{"formula": "orthorhombic Sr2BN2Cl", "sg": "Pnma", "case": "T = 600 K", "xc": "DFT (r2SCAN)", "lattice thermal conductivity along the a axis [W/m-K]": 0.99, "lattice thermal conductivity along [010] [W/m-K]": 1.6, "LTC along the c-axis [W/m-K]": 0.88}
{"formula": "YZrCo2", "sg": "P4/mmm", "case": "(110) surface, 9.0 Å film", "xc": "DFT (r2SCAN)", "density of electronic states g(E) within roughly 0.2 eV on either side of the Fermi level [states/eV per atom]": 0.783}
{"formula": "monoclinic TaTbPr2N4", "sg": "C2/c", "xc": "RPBE", "adsorption energy of atomic nitrogen at the GGA-RPBE level [eV]": 0.27}
{"formula": "YSc3S4", "sg": "Cmmm", "xc": "DFT (r2SCAN)", "interband imaginary permittivity ε″ at 3 eV": 1.2, "interband imaginary permittivity ε″ at 5 eV": 4.4}
{"formula": "Y6MgAl5", "sg": "Cmmm", "xc": "DFT (r2SCAN)", "a-axis plasma energy [eV]": 2.7, "plasma frequency along the b axis [eV]": 3.0, "ω_p (E ∥ c) [eV]": 3.2}
{"formula": "rhombohedral W3Ti2", "sg": "R-3m", "xc": "DFT (r2SCAN)", "G [GPa]": 79.3, "modulus of elasticity in tension [GPa]": 213, "negative ratio of transverse to axial strain": 0.34, "ρ [g cm⁻³]": 13.5, "incompressibility K [GPa]": 223, "universal anisotropy index A^U": 0.02}
{"formula": "HfZrTiSe6", "sg": "P3m1", "xc": "DFT-PBEsol", "remark": "doubtful: it includes the strain energy of another functional's geometry", "formation energy [eV per atom]": -1.22}
{"formula": "Cu3O2(BO3)", "sg": "P21/c", "xc": "DFT (r2SCAN)", "G [GPa]": 42.8, "modulus of elasticity in tension [GPa]": 106, "negative ratio of transverse to axial strain": 0.24, "ρ [g cm⁻³]": 5.18, "incompressibility K [GPa]": 51.3, "universal anisotropy index A^U": 3.7}